Task: estimate the r2SCAN+U result for LuCrF$_6$ in R$\bar{3}$.
Answer: net moment 0.00 μB/formula unit

Q: What does r²SCAN give for Tl$_2$FeIF$_4$ in Amm2?
A: The magnetic moment is 0.00 μB per formula unit.

Task: estimate the r²SCAN result for YPbSn$_2$ in P4/mmm.
Answer: total magnetic moment per formula unit 0.00 Bohr magnetons

Q: What does GGA-PBEsol give for Rh2RuO6 in P42/mnm?
A: The total spin moment per formula unit is 0.00 μB.

Q: What does HSE give for YIn$_3$O$_6$ in Ia$\bar{3}$?
A: The total magnetic moment per formula unit is 0.00 μB.

Q: What does HISS give for NpN in Fm-3m (remark: doubtful: the cells may be in different spin or electronic states, so their differences needn't come from the stated change; another spin order may be lower)?
A: The net magnetic moment is 3.28 μB/formula unit.

Q: What does HISS give for Ba$_6$Os$_2$N$_6$O in R$\bar{3}$ (remark: doubtful: the cell isn't fully relaxed)?
A: The total magnetic moment per formula unit is 2.01 μB.

Task: estimate the HSE result for Ru$_2$Co$_5$Ni in I4/mmm (remark: doubtful: the cell isn't fully relaxed; another spin order may be lower).
Answer: net moment per formula unit 15.02 μB

Task: estimate the GGA-PBEsol result for Ni4TiGeO8 in F-43m (remark: not the ground state).
Answer: net moment per formula unit 8.00 μB

Q: What does GGA-PBEsol give for Co$_3$Al in Pm$\bar{3}$m?
A: The magnetic moment is 3.80 μB per formula unit.

Q: What does WC give for manganese telluride in R$\bar{3}$m?
A: The net magnetic moment is 0.00 μB per formula unit.

Task: estimate the r2SCANh result for Mg$_{15}$AlSi$_{15}$BAs$_{24}$P$_8$ in P1.
Answer: total magnetic moment per formula unit 0.00 μB